{"compound": "Sc5MgCo4", "space_group": "P4/mmm, no. 123", "method": "r2SCAN meta-GGA", "volume-normalised absorption cross-section of a small spherical particle in water over 400–700 nm [μm²/μm³]": 14, "volume-normalised absorption cross-section of a small spherical particle in water over 700–1350 nm [μm²/μm³]": 7.0}
{"compound": "MgRhGe", "space_group": "I4/mmm", "method": "r2SCAN meta-GGA", "volume-normalised absorption cross-section of a small spherical particle in water over 400–700 nm [μm²/μm³]": 15, "volume-normalised absorption cross-section of a small spherical particle in water over 700–1350 nm [μm²/μm³]": 7.4}